Simulation summary

At the r2SCAN+rVV10 level, La5ScSe6 in #12 shows a real part ε1 of the complex permittivity for 633 nm light of -1.5 and an optical dielectric constant (imaginary part, 633 nm) of 2.5.

According to DFT (r2SCAN), the β-Y5Mg24 (100) surface (terminated by 2 Mg over 4 Mg) has a work function Φ of 3.4 eV.

According to PBEsol+D3(BJ), Na2SrSe2 in P-3m1 (-1% biaxial strain in the (11-20) plane) has a volume of 26 Å³ per atom.

According to r2SCAN + spin-orbit coupling, Cs3RbAg2Sb2 in #6 has a valence-band spin splitting Δv of 16 meV, a k-linear spin-splitting coefficient of the valence band of 0.12 eV Å and a spin splitting of the conduction band of 0.00 meV.

According to DFT (r2SCAN), BaPtO3 in Pnma has a bulk elastic modulus of 79 GPa.

At the r2SCAN with HSE06 band edges level, an As-site vacancy (VAs) in luzonite Ga3AlAs4 in #215 (in the growth that favours it most) shows an E_form at the VBM (q = -3) of 6.58 eV.

At the DFT (r2SCAN) level, 6H-perovskite Ba3BiIr2O9 shows an abs(m_spin) on Ir (SOC) of 0.15 Bohr magnetons.

At the DFT (r2SCAN) level, FeZr2S4 in #8 shows a constant-volume specific heat capacity at 298 K of 0.426 J g⁻¹ K⁻¹.

At the r2SCAN+D3(BJ) level, Ca3Cd2Se4Te in #8 (remark: doubtful: it includes the strain energy of another functional's geometry) shows an enthalpy of mixing ΔH_mix from the I4/m end members Ca5Se4Te and Cd5Se4Te of 15.57 meV/atom.

According to DFT (r2SCAN), Sr2Pd6As3 in P-62m has an absorptive part of the interband relative permittivity at 3 eV of 10 and an absorptive part of the interband relative permittivity at 5 eV of 4.4.

At the DFT (r2SCAN) level, Pd17In4Se4 in I4/m shows a bulk elastic modulus of 106 GPa.

According to r2SCAN+rVV10, C7H10O6 in #4 has a hole effective mass along b of 27 mₑ.

At the r2SCAN with HSE06 band edges level, Li on Sr's site in SrCuSbOSe2 in P21/m (in the growth that favours it most) shows an E_form at the VBM (q = 0) of 1.08 eV and an E_form at the VBM (q = -1) of 1.14 eV.

At the DFT (r2SCAN) level, KBaHgAs in #216 shows a directionally averaged hole effective mass (harmonic mean) of 0.380 mₑ.

At the DFT (r2SCAN) level, the Ca4FeN4 (101) surface in #73 (terminated by half a plane of N over CaN) shows a surface energy σ of 1.3 J m⁻².

At the hybrid DFT (HSE06) level, H in an interstitial position paired with H in an interstitial position (H_{i}–H_{i}) in ZnTe shows an association energy (energy cost of separating the pair) for Fermi level at the valence band maximum of 0.40 eV, an association energy (energy cost of separating the pair) for Fermi level in the middle of the gap of 2.64 eV, an association energy (energy cost of separating the pair) for Fermi level at the conduction band minimum of 0.49 eV and an association energy (energy cost of separating the pair) for neutral pair from neutral constituents of 3.60 eV.